Bi2SnTe2 (P-3m1) by r2SCAN+rVV10 → density 7.80 g/cm³, energy above competing phases 3 meV/atom, cohesive energy 2.92 eV/atom, states at Fermi level 0.02 per eV per atom
In<sub>4</sub>TeSe<sub>2</sub>S (Cm), 2D sheet, 2 ML by PET-OMAD-S+D3(BJ) (machine-learned potential) → cleavage energy 0.50 J/m2
Ge, doped with 10^19.92 cm⁻³ Ga, grown at 800 °C by VASP (PBEsol) → log10 of the holes per cm³ 19.92, log10 of the solubility per cm³ 20.90, supersaturation -0.690 eV
CaTaVO6 (Cm) by r2SCAN+rVV10 → net magnetic moment 0.00 μB/atom
SiC7 (P-43m) by DFT (PBEsol) → density 3.417 g/cm³, mean distance to the nearest neighbour 1.626 Å, lattice constant a 3.792 Å, mean distance from Si to its 4 nearest neighbours 1.758 Å, mean distance from C to its 4 nearest neighbours 1.628 Å
WC-type VN (P-6m2) by derived from our DFT code (LDA) and from the RPA on formation and cohesion (on PBE's orbitals) → correction by the RPA to the formation energy 0.46 eV per atom
CdTi<sub>2</sub>Si<sub>2</sub>N<sub>5</sub> (R-3m) by r2SCAN+rVV10 → share of sunlight that a flat surface absorbs 53 %, plasmonic quality −ε1/ε2 at 633 nm 0.42, reflectance at 633 nm 51 %
YTe<sub>2</sub> (P4/nmm) by vdW-DF-cx → density 6.72 g/cm³, energy above competing phases 10 meV/atom, states at Fermi level 0.19 per eV per atom
TaVN<sub>2</sub> (Pmm2) by DFT (r2SCAN) → density 11.10 g/cm³, mean distance to the nearest neighbour 2.137 Å, lattice constant a 2.776 Å, lattice constant b 2.857 Å, lattice constant c 4.900 Å, mean distance from the V site to its 6 nearest neighbours 2.133 Å
Co<sub>2</sub>Ni (Pnma), u: 4.0, j: 0.44, double counting: fixed, kelvin: 600 by PBEsol+DMFT at 600 K with U = 4 eV, J = 0.44 eV and a fixed double counting → magnetic ions' share of the states at the poorer edge of the gap by DMFT, taken as 0 if there is no gap or a wide band sets it 0.0 %
Au<sub>3</sub>TaSe<sub>4</sub> (P-43m) by hybrid DFT (HSE06) → calculated least direct gap 1.77 eV
Ta<sub>3</sub>Cu<sub>2</sub>Si<sub>2</sub> (I4/mmm) by DFT (PBE) → density 11.60 g/cm³, energy above competing phases 107 meV/atom, cohesive energy 6.14 eV/atom, states at Fermi level 0.37 per eV per atom
PN2H (R3) by r2SCAN+rVV10 → formation energy -0.50 eV/atom
CdZn<sub>2</sub>SSe<sub>2</sub> (Cm), (010) slab, 4.1-Å-thick slab by DFT (PBE) → surface energy 0.23 J/m2
SnSi7 (R3m), on the lattice of GeSi7 by GFN1-xTB (tight binding) (remark: doubtful: the gap is so narrow that the bands may be crossed or inverted) → calculated smallest direct gap 0.619 eV
MgCuP (Pnma) by r2SCAN+rVV10 → density 4.52 g/cm³, energy above competing phases -21 meV/atom, cohesive energy 3.68 eV/atom
GaSb by DFT (PBEsol) → lattice constant a 6.115 Å, density 5.563 g/cm³, mean distance to the nearest neighbour 2.648 Å; vs experimental value: a = 6.09 Å (single crystal, 300 K), density = 5.6 g/cm³ (solid at its melting point)
ordered Zr<sub>0.75</sub>Ti<sub>0.25</sub>N (Pm-3m) by DFT (PBEsol) → electron-phonon coupling constant λ 0.824, electrons' mean free path at 300 K 4.009 nm
antifluorite Rb<sub>2</sub>O by DFT (PBEsol) → lowest optical phonon at the zone centre (negative if imaginary) 106.8 cm⁻¹
WFe4NiAl4 (P4/nmm) by DFT (r2SCAN) → energy above competing phases 47 meV/atom, states at Fermi level 0.23 per eV per atom
ZnSiF<sub>6</sub> (R-3) by DFT (r2SCAN) → density 3.91 g/cm³, energy above competing phases -31 meV/atom, cohesive energy 4.54 eV/atom
RuGaAl (I4mm) by r2SCAN, from the Fermi surface → mean plasma frequency 0.81 eV
VS<sub>2</sub>, 2D sheet, bilayer, one layer rotated by 180°, S directly above S by PBE+D3(BJ) → density of states within about 0.2 eV of the Fermi level 0.401 states/eV per atom, spin polarisation near the Fermi level -24.26 %, largest spin moment on one atom 0.805 μB, binding energy of the two layers 0.383 J/m²
pyrite-type CdO<sub>2</sub> by DFT (r2SCAN) → mean electron effective mass 2.83 m_e